compound & symmetry & method & remark & magnetic moment per formula unit [μB] \\
\hline
Sc$_{2}$MoC$_{3}$ & P$\bar{3}$m1 & DFT-r2SCAN & - & 0.00 \\
Fe$_{2}$ThPaN$_{4}$ & P4/mmm & DFT-r2SCAN & - & 0.00 \\
CrAuSe4 & P2/m & mBEEF & - & 0.00 \\
Ba$_{4}$AgHgSnSb & R3m & r2SCAN+rVV10 & - & 0.00 \\
PbF$_{3}$ & Pmn2$_{1}$ & HSE06+D3 & - & 0.00 \\
ZrCoRu$_{2}$B & P4/mmm & DFT-r2SCAN & - & 0.00 \\
LaAg$_{8}$In$_{3}$ & I4$_{1}$/amd & DFT-r2SCAN & - & 0.00 \\
Sc$_{2}$Zr$_{4}$Ir$_{3}$Al & P4/mbm & DFT-r2SCAN & - & 0.00 \\
FePdNi & P$\bar{6}$m2 & DFT-r2SCAN & another spin order may be lower & 4.07 \\
TiVO$_{4}$ & Pmn2$_{1}$ & DFT-r2SCAN & the magnetic order is undecided & 1.00 \\
CdZnTeSe & R3m & DFT-r2SCAN & - & 0.00 \\
Li$_{5}$Al$_{3}$Si$_{2}$P$_{2}$ & I$\bar{4}$m2 & DFT-HSE06 & - & 0.00 \\
monoclinic wolframite-type copper tungstate & P2/c & DFT-r2SCAN & not the ground state & 1.00 \\
MnFePd$_{2}$ & P4/mmm & DFT-r2SCAN & - & 0.00 \\
Bi$_{4}$Se$_{5}$S & C2/m & r2SCAN+rVV10 & - & 0.00 \\
HfVS$_{4}$ & Pc & DFT-PBEsol & another spin order may be lower & 1.00 \\